Calculated properties

Formula & Symmetry & Theory & Result \\
\hline
RbPtO6Br & P312 & r2SCAN+D3(BJ)-ATM & volume of the conventional unit cell 139.4 Å³; number of formula units Z 1; volume per atom 15.49 Å³ \\
VW$_{3}$ intermetallic & Cmmm & GGA-PBEsol & volume of the conventional unit cell 120.3 Å³; number of formula units Z 2; volume per atom 15.04 Å³ \\
MnPd$_{4}$Al intermetallic & C2/m & r²SCAN & volume of the conventional unit cell 175.2 Å³; number of formula units Z 2; volume per atom 14.60 Å³ \\
ZrHf$_{4}$C$_{4}$O & R3m & MACE-MPA-0 (machine-learned potential) & volume of the conventional unit cell (hexagonal axes) 375.8 Å³; number of atoms in the cell 30; volume per atom 12.53 Å³ \\
IrPt intermetallic & P4/nmm & GGA-PBEsol & volume of the conventional unit cell 58.22 Å³; number of formula units Z 2; volume per atom 14.55 Å³ \\
PdCuSn4 & P4/mmm & HSE06 & volume of the conventional unit cell 135.1 Å³; number of formula units Z 1 \\
rubidium sodium gold antimonide (RbNa$_{2}$Au$_{3}$Sb$_{2}$) & R$\bar{3}$m & r²SCAN & volume of the conventional unit cell (hexagonal axes) 654.9 Å³; number of formula units Z 3; volume per atom 27.29 Å³ \\
AsNbSe$_{4}$ & Cmmm & GGA-PBE & volume of the conventional unit cell 302.0 Å³; number of formula units Z 2; volume per atom 25.16 Å³ \\
Hg$_{3}$STe$_{2}$ & P3m1 & r²SCAN & volume of the conventional unit cell (12 atoms) 388.7 Å³ \\
S & P3$_{1}$21 & PET-MAD-S 1.6+D3(BJ) (machine-learned potential) & volume of the conventional unit cell 74.74 Å³; number of atoms in the cell 3 \\
lutetium bismuth oxide (LuBiO$_{3}$) & R3c & r²SCAN & volume of the conventional unit cell (hexagonal axes, 30 atoms) 457.4 Å³; volume per atom 15.25 Å³ \\
strontium zirconium titanium oxide (Sr$_{2}$ZrTiO$_{6}$) & P4/mmm & PBE+U & volume of the conventional unit cell (10 atoms) 135.5 Å³ \\
Cs2NaCrF6 & R-3m & r2SCAN+U & volume of the conventional unit cell (hexagonal axes, 60 atoms) 1018 Å³ \\
lead strontium calcium telluride (Pb$_{2}$SrCaTe$_{4}$) & P2/m & HSE06 & volume of the conventional unit cell 280.6 Å³; number of atoms in the cell 8 \\
Ac$_{2}$CdTl intermetallic & Fm$\bar{3}$m & r²SCAN & volume of the conventional unit cell 552.2 Å³; number of formula units Z 4; volume per atom 34.51 Å³ \\
NiRh2O4 & I41/amd & r²SCAN & volume of the conventional unit cell 303.5 Å³; number of atoms in the cell 28 \\
Hf2Pd & I4/mmm & MACE-MPA-0 (machine-learned potential) & volume of the conventional unit cell (Z = 2) 116.7 Å³ \\
Cu2Cd3P10 & R3m & PET-OMat-S (machine-learned potential) & volume of the conventional unit cell (hexagonal axes, Z = 3) 895.2 Å³ \\
NbN & Fm-3m & r2SCAN0 & volume of the conventional unit cell 84.00 Å³; number of atoms in the cell 8 \\
HgNa$_{2}$SiS$_{4}$ & I$\bar{4}$2m & r²SCAN & volume of the conventional unit cell (16 atoms) 389.6 Å³ \\
ScGeNO$_{2}$ & Imma & BEEF-vdW & volume of the conventional unit cell (Z = 4) 208.7 Å³ \\
silver indium tin antimonide (Ag$_{4}$InSnSb$_{2}$) & P$\bar{4}$m2 & PET-MAD-S 1.6 (machine-learned potential) & volume of the conventional unit cell 178.7 Å³; number of formula units Z 1 \\
WNi intermetallic & Cmcm & LDA & volume of the conventional unit cell 101.4 Å³; number of formula units Z 4 \\
Y$_{2}$Ni$_{7}$Al$_{12}$ intermetallic & P$\bar{6}$ & r²SCAN & volume of the conventional unit cell 309.3 Å³; number of atoms in the cell 21 \\